Computed values

Q: What does r2SCAN meta-GGA give for orthorhombic La₂PdN in Cmcm, no. 63?
A: The optical dielectric constant (real part, 633 nm) is -0.37 and the Im(ε) at 633 nm is 13.

Q: What does r2SCAN meta-GGA give for orthorhombic Ti₃SiC in Cmcm, no. 63?
A: The optical dielectric constant (real part, 633 nm) is 4.5 and the Im(ε) at 633 nm is 17.

Task: estimate the r2SCAN meta-GGA result for orthorhombic La₃Zn₂Al₃ in Cmcm, no. 63.
Answer: optical dielectric constant (real part, 633 nm) -1.6 and Im(ε) at 633 nm 25

Q: What does r2SCAN meta-GGA give for tetragonal ScMg₄Ag₅ in P4/mmm, no. 123?
A: The optical dielectric constant (real part, 633 nm) is -9.4 and the Im(ε) at 633 nm is 12.

Q: What does r2SCAN meta-GGA give for trigonal V₂W₆Mo in P3̄m1, no. 164?
A: The optical dielectric constant (real part, 633 nm) is -0.88 and the Im(ε) at 633 nm is 25.

Q: What does r2SCAN meta-GGA give for tetragonal Mg₄IrAu₃ in P4/mmm, no. 123?
A: The optical dielectric constant (real part, 633 nm) is -22 and the Im(ε) at 633 nm is 17.

Task: estimate the r2SCAN meta-GGA result for hexagonal Hf₃Zr₄ in P6₃/m, no. 176.
Answer: optical dielectric constant (real part, 633 nm) -1.1 and Im(ε) at 633 nm 29

Q: What does r2SCAN meta-GGA give for orthorhombic CaMgAuGa in Amm2, no. 38?
A: The optical dielectric constant (real part, 633 nm) is -1.1 and the Im(ε) at 633 nm is 17.